First-principles data

β-Mn2V2O7, Va_Mn migration, ion charge: 2, path: the easiest by HSE06 on a learned potential's paths => migration barrier 0.86 eV
CsK2SnTe3 (P2_1/c) by r2SCAN+rVV10 => formation energy -1.01 eV atom⁻¹
double perovskite Sr2YTaO6, missing Y atom by HSE => charge-state transition level (+3/+2) under the CBM 4.33 eV, charge-state transition level (+2/+1) under the CBM 4.14 eV
HfPdAuGa (F-43m) by r²SCAN => volume-normalized absorption cross section of a small nanosphere in water (400–700 nm) 20 μm²/μm³, volume-normalized absorption cross section of a small nanosphere in water (700–1350 nm) 4.6 μm²/μm³
SnS2 (R-3m), Ga substituting for Sn, site 6c at 0 0 0.44 by r2SCAN+rVV10 with HSE06 band edges => unpaired electron count at charge +1 0.00, unpaired electron count at charge 0 1, unpaired electron count at charge -1 0.00
Pm-3m Ti3AlN (111)/P-3m1 HfS2 (0001) Schottky contact by r2SCAN+rVV10 with HSE06 band edges (remark: this method failed a lab check: a barrier's change between two metals on one substrate) => Schottky barrier Φn 0.19 eV, Schottky barrier Φp 1.65 eV
Mg2In2Se5 (P-3m1), Pr substituting for In, in the growth that favours it most by r2SCAN+rVV10 with HSE06 band edges => E_f(q = +2, EF = E_VBM) 1.68 eV, E_f(q = +1, EF = E_VBM) 1.65 eV, E_f(q = 0, EF = E_VBM) 1.74 eV, E_f(q = -1, EF = E_VBM) 3.94 eV
La5Pt6In11 (Cmmm) by r²SCAN => electronic DOS at the Fermi energy 0.25 per eV per atom
LiLa2US6 (P2_1/c) by r²SCAN => dNN(Li–S) 2.57 Å, dNN(U–S) 2.59 Å, dNN(La–S) 2.89 Å
ordered Mg0.5Zn0.5O (I-42d), mobile holes (h⁺) by HSE06 with spin–orbit coupling => Seebeck coefficient at room temperature and a carrier concentration of 1e+18 cm⁻³ 716 uV/K, Seebeck coefficient at room temperature and a carrier concentration of 1e+19 cm⁻³ 518 uV/K, Seebeck coefficient at room temperature and a carrier concentration of 1e+20 cm⁻³ 327 uV/K, Seebeck coefficient at room temperature and a carrier concentration of 1e+21 cm⁻³ 160 uV/K
Ca3YMn4O12 (Pm) by r2SCAN+U (remark: metallic, and in good metals electrons carry most of the heat) => B/G 2.01, longitudinal elastic wave velocity (vl) 7.98 km/s, shear sound velocity 4.37 km/s, average acoustic velocity 4.87 km/s, Debye temperature 660 K, minimal lattice thermal conductivity (k_min) 1.9 W/m-K
Y3Sc7(010) (C2/m), 4.7 Å film by r²SCAN => calculated energy gap 0.00 eV
SrYCuS3 (P21/m) by HSE => calculated minimum direct band gap 1.751 eV
LuZrF7 (P2_1) by r²SCAN => electron effective mass 4.20 mₑ
PbSi3 (P3m1) by WC => near-Fermi-level density of states (DOS, window half-width ≈ 0.4 eV) 0.201 states/eV per atom
SiTe (Cmc2_1) by G0W0 from r2SCAN => G0W0 Fermi surface complexity factor for electrons 3.4, G0W0 electron effective mass along the lightest direction 0.17 mₑ, G0W0 electron effective mass along the heaviest direction 0.43 mₑ, assured n-type complexity factor calculated with G0W0 3.4, assured electron DOS mass mde from one-shot GW 0.62 mₑ